Calculated properties

Q: What does PET-MAD-S 1.6 (machine-learned potential) give for Ti2ZrTaW4Si4 in Amm2?
A: The unit cell volume is 362.1 Å³ and the number of atoms in the cell is 24.

Task: estimate the GGA-PBE result for Al$_2$Ni in P2$_1$/m, no. 11.
Answer: volume of the unit cell (Z = 2) 82.31 Å³

Q: What does PET-OMAD-S (machine-learned potential) give for Au$_8$TiZr in P4/m, no. 83?
A: The cell volume V is 169.6 Å³ and the number of formula units Z is 1.

Task: estimate the HSEsol result for Zr2VMn in R-3m (remark: doubtful: the run may have ended in a false, metastable or unconverged electronic or spin state).
Answer: unit cell volume (hexagonal axes) 204.3 Å³ and number of atoms in the cell 12

Task: estimate the r²SCAN result for InNiY$_2$ in P2$_1$/m, no. 11.
Answer: unit-cell volume (8 atoms) 184.6 Å³

Task: estimate the r2SCAN+rVV10 result for Lu3Pd4 in I4/mmm.
Answer: volume of the unit cell (14 atoms) 263.5 Å³

Task: estimate the GGA-PBEsol result for antifluorite magnesium methanide.
Answer: cell volume V (12 atoms) 159.6 Å³

Q: What does rVV10 give for TiMo2TaO8 in Pmm2?
A: The conventional cell volume is 142.3 Å³ and the number of atoms in the cell is 12.

Q: What does LAK give for Ru$_2$CaGe$_2$ in I4/mmm, no. 139?
A: The volume of the unit cell is 187.4 Å³, the number of atoms in the cell is 10 and the volume per atom is 18.74 Å³.

Task: estimate the GGA-PBEsol result for Ti2TaAl5 in Pmm2.
Answer: cell volume V 126.0 Å³ and number of atoms in the cell 8

Task: estimate the r²SCAN result for AlIrTiBe in F$\bar{4}$3m, no. 216.
Answer: unit cell volume (Z = 4) 212.7 Å³ and volume per atom 13.29 Å³

Task: estimate the GGA-PBE result for PbNbS$_2$ in P6$_3$/mmc, no. 194.
Answer: unit-cell volume 180.5 Å³, number of formula units Z 2 and volume per atom 22.56 Å³

Task: estimate the mBEEF result for InScSr$_2$Te$_4$ in P2/m, no. 10.
Answer: conventional cell volume 274.8 Å³ and number of formula units Z 1

Q: What does r²SCAN give for Cr$_2$Zr$_3$C$_2$N$_3$ in I4mm, no. 107?
A: The unit cell volume (20 atoms) is 228.6 Å³.

Q: What does r²SCAN give for Y$_6$Te$_2$S$_3$ in C2/m, no. 12?
A: The volume of the unit cell is 572.9 Å³ and the number of formula units Z is 2.

Task: estimate the MACE-MPA-0 (machine-learned potential) result for CuPtCo in P3m1, no. 156.
Answer: cell volume (Z = 1) 39.74 Å³

Task: estimate the LDA result for CoLaAs in I4$_1$md, no. 109.
Answer: unit cell volume (Z = 4) 230.7 Å³

Task: estimate the GGA-PBEsol result for hexagonal iron monogermanide in P6/mmm, no. 191.
Answer: volume of the conventional unit cell 82.62 Å³, number of formula units Z 3 and volume per atom 13.77 Å³

Task: estimate the PBE+D3 result for triclinic H2IBrO2 in P-1.
Answer: volume of the unit cell 234.8 Å³, number of atoms in the cell 12 and volume per atom 19.57 Å³

Task: estimate the MACE-MPA-0 (machine-learned potential) result for VTiNbTaO$_8$ in Cm, no. 8.
Answer: unit cell volume 324.8 Å³ and number of formula units Z 2

Task: estimate the PET-OMat-S (machine-learned potential) result for fluorite-type strontium dichloride.
Answer: unit cell volume 349.7 Å³ and number of formula units Z 4

Q: What does r²SCAN give for CaTiIr2 in P4/mmm?
A: The unit cell volume (4 atoms) is 68.32 Å³ and the volume per atom is 17.08 Å³.

Q: What does GGA-PBEsol give for ScHf2ZrN in Cmcm?
A: The unit cell volume (20 atoms) is 362.8 Å³ and the volume per atom is 18.14 Å³.

Task: estimate the r²SCAN result for Ru$_3$Co in P$\bar{6}$m2, no. 187.
Answer: volume of the conventional unit cell (Z = 1) 51.76 Å³ and volume per atom 12.94 Å³

Task: estimate the r²SCAN result for Mo$_3$TiN$_4$ in P2/m, no. 10.
Answer: cell volume V 79.26 Å³ and number of atoms in the cell 8

Task: estimate the GGA-PBEsol result for Cu$_2$AgCo$_3$ in Pm, no. 6.
Answer: volume of the conventional unit cell (6 atoms) 71.11 Å³ and volume per atom 11.85 Å³

Task: estimate the r2SCAN+U result for Ba3Sr5MnTi7O24 in Cm.
Answer: cell volume (Z = 2) 974.4 Å³ and volume per atom 12.18 Å³

Q: What does rVV10 give for Ti3S3SeTe2 in P31m?
A: The volume of the unit cell is 208.0 Å³ and the number of formula units Z is 1.

Q: What does MACE-MPA-0 (machine-learned potential) give for CaLuCuS3 in Cmcm?
A: The cell volume (Z = 4) is 480.4 Å³.

Q: What does TM give for SnIn$_2$MgN$_4$ in Pmm2, no. 25?
A: The volume of the unit cell is 112.9 Å³, the number of formula units Z is 1 and the volume per atom is 14.12 Å³.

Task: estimate the PET-OMat-S (machine-learned potential) result for PbVCSn in P3m1, no. 156.
Answer: unit-cell volume (Z = 1) 85.46 Å³ and volume per atom 21.36 Å³

Q: What does GGA-PBE give for HfGe$_2$TiO$_8$ in C222, no. 21?
A: The cell volume is 287.9 Å³, the number of formula units Z is 2 and the volume per atom is 12.00 Å³.